DFT results

Task: estimate the r2SCAN+rVV10 result for ordered Cs0.5Rb0.5GdS2 (#187).
Answer: hole mass (in the ab plane) 0.91 m_e and hole mass (along c) 21 m_e

Task: estimate the r²SCAN result for NaSb2F7·H2O (P21/c).
Answer: hole mass (at 18° from [101]) 2.0 m_e, hole mass (along b) 3.3 m_e and hole mass (at 29° from [10−1]) 14 m_e

Task: estimate the r2SCAN+rVV10 result for Rb2PdBrCl3 (Amm2).
Answer: hole mass (along a) 2.3 m_e and hole mass (along b) 48 m_e

Q: What does r²SCAN give for PdBaO3 (#12)?
A: The hole mass (along a) is 3.0 m_e, the hole mass (along b) is 5.1 m_e and the hole mass (normal to the ab plane) is 5.5 m_e.

Task: estimate the r2SCAN+rVV10 result for SnBeCl4 (#31).
Answer: hole mass (along b) 0.60 m_e, hole mass (along c) 1.3 m_e and hole mass (along a) 2.1 m_e

Q: What does r2SCAN+U give for GeV2O4F2 (#62)?
A: The hole mass (along c) is 12 m_e, the hole mass (along a) is 13 m_e and the hole mass (along b) is 18 m_e.

Task: estimate the r2SCAN+rVV10 result for PuRb5O4 (#2).
Answer: hole mass (at 13° from the normal to the ab plane) 6.6 m_e, hole mass (at 13° from a) 12 m_e and hole mass (along b) 14 m_e

Task: estimate the r²SCAN result for TaAmEu2O6 (#14).
Answer: hole mass (at 6° from [10−1]) 27 m_e, hole mass (along b) 37 m_e and hole mass (at 26° from the normal to the bc plane) 38 m_e

Task: estimate the r2SCAN+rVV10 result for SnN2F2 (Cm).
Answer: hole mass (along a) 1.4 m_e and hole mass (along b) 1.8 m_e

Q: What does r2SCAN+rVV10 give for ScCuBi2Se5 (#36)?
A: The hole mass (along a) is 0.39 m_e, the hole mass (along c) is 1.9 m_e and the hole mass (along b) is 18 m_e.

Q: What does r²SCAN give for Ca5(BO3)3F (Cm)?
A: The hole mass (at 26° from the normal to the bc plane) is 2.0 m_e, the hole mass (along b) is 4.3 m_e and the hole mass (at 26° from c) is 25 m_e.

Q: What does r²SCAN give for NaPtO(SO4) (C2/c)?
A: The hole mass (along c) is 0.55 m_e, the hole mass (along b) is 32 m_e and the hole mass (normal to the bc plane) is 38 m_e.

Task: estimate the r2SCAN+rVV10 result for Ga2CaCl8 (#12).
Answer: hole mass (along b) 3.3 m_e, hole mass (along a) 8.4 m_e and hole mass (normal to the ab plane) 14 m_e

Task: estimate the r2SCAN+rVV10 result for Ba2Sn3Sb6 (Pnma).
Answer: hole mass (along b) 0.49 m_e, hole mass (along a) 1.3 m_e and hole mass (along c) 2.4 m_e

Task: estimate the r2SCAN+U result for Fe2P2O7 (#14).
Answer: hole mass (along b) 20 m_e

Task: estimate the r2SCAN+rVV10 result for C12H16AgBF4N4O2 (#81).
Answer: hole mass (in the ab plane) 4.9 m_e and hole mass (along c) 9.2 m_e

Q: What does r2SCAN+U give for TiCoKO4 (#82)?
A: The hole mass (in the ab plane) is 1.8 m_e.

Q: What does r²SCAN give for MoBaLiN3 (#63)?
A: The hole mass (along c) is 0.36 m_e, the hole mass (along a) is 1.9 m_e and the hole mass (along b) is 2.8 m_e.

Q: What does r2SCAN+rVV10 give for C16H16ClNO4 (#9)?
A: The hole mass (along b) is 11 m_e, the hole mass (at 10° from a) is 15 m_e and the hole mass (at 10° from the normal to the ab plane) is 20 m_e.

Task: estimate the r²SCAN result for AcGaTiO5 (C2/c).
Answer: hole mass (at 7° from [101]) 1.7 m_e, hole mass (at 2° from [10−1]) 3.8 m_e and hole mass (along b) 7.0 m_e

Q: What does r2SCAN+rVV10 give for C11H8Br3HgN3O (#12)?
A: The hole mass (along b) is 2.1 m_e.

Q: What does r2SCAN+rVV10 give for BeNa4Cl6 (#9)?
A: The hole mass (along b) is 13 m_e and the hole mass (at 2° from [10−1]) is 35 m_e.

Q: What does r2SCAN+rVV10 give for Ba2SrBi2 (Cmc21)?
A: The hole mass (along c) is 0.50 m_e, the hole mass (along a) is 0.64 m_e and the hole mass (along b) is 2.1 m_e.

Q: What does r2SCAN+U give for MnAgF6 (#139)?
A: The hole mass (in the ab plane) is 2.7 m_e and the hole mass (along c) is 0.40 m_e.

Task: estimate the r2SCAN+rVV10 result for Tc(SO4)2 (C2/c).
Answer: hole mass (at 2° from c) 8.5 m_e

Task: estimate the r²SCAN result for KBe2InF8 (C2/m).
Answer: hole mass (along b) 8.7 m_e and hole mass (at 15° from [10−1]) 9.1 m_e

Task: estimate the r²SCAN result for Pr4B4O11F2 (C2/c).
Answer: hole mass (at 3° from the normal to the bc plane) 2.9 m_e, hole mass (along b) 6.2 m_e and hole mass (at 3° from c) 17 m_e

Task: estimate the r²SCAN result for ZnS (#156).
Answer: hole mass (in the ab plane) 0.97 m_e and hole mass (along c) 1.6 m_e
Experiment gives ZnS (wurtzite, P63mc) a hole mass of 1.4 m_e (along c, top valence band (Γ9), approximate). Experiment gives ZnS (α, P63mc) a hole mass of 0.5 m_e (in the basal plane).

Task: estimate the r²SCAN result for HfInRbF6 (#163).
Answer: hole mass (in the ab plane) 3.0 m_e and hole mass (along c) 0.53 m_e

Task: estimate the r²SCAN result for PdY2SrO6 (#14).
Answer: hole mass (along a) 1.7 m_e, hole mass (along b) 3.8 m_e and hole mass (normal to the ab plane) 11 m_e

Task: estimate the r²SCAN result for Sc2Se3 (#2).
Answer: hole mass (at 2° from b) 0.42 m_e, hole mass (at 9° from the normal to the bc plane) 0.43 m_e and hole mass (normal to the ab plane) 1.4 m_e

Q: What does r2SCAN+rVV10 give for C7H8MnN4O3 (#2)?
A: The hole mass (at 10° from [1−10]) is 4.6 m_e, the hole mass (at 9° from c) is 7.2 m_e and the hole mass (at 19° from [11−1]) is 18 m_e.